| formula | symmetry | functional | remark | result |
|---|---|---|---|---|
| EuS | Fm-3m | MACE-MPA-0 (machine-learned potential) | - | cell volume (8 atoms) 201.0 Å³; volume per atom 25.12 Å³ |
| Ta2Ti3Ir | R-3m | PBEsol | - | cell volume (hexagonal axes) 292.1 Å³; number of atoms in the cell 18 |
| Cu2ZnTcO6 | Fmmm | r2SCAN | - | cell volume (80 atoms) 856.0 Å³ |
| MnNiV2O7 | C2 | PBEsol | not the ground state | cell volume 256.5 Å³; number of formula units Z 2; volume per atom 11.66 Å³ |
| AlZn₂CuP₈ | P2₁/c | r²SCAN+rVV10 | - | cell volume (48 atoms) 915.4 Å³; volume per atom 19.07 Å³ |
| Ba2Rh2Pb | C2/c | r2SCAN | - | cell volume 549.8 Å³; number of atoms in the cell 20; volume per atom 27.49 Å³ |
| CoNb₂B₂ | P4/mbm | r2SCAN | - | cell volume 113.3 Å³; number of atoms in the cell 10 |
| Hg₄CdSTe₄ | Cm | LDA | - | cell volume (20 atoms) 636.1 Å³ |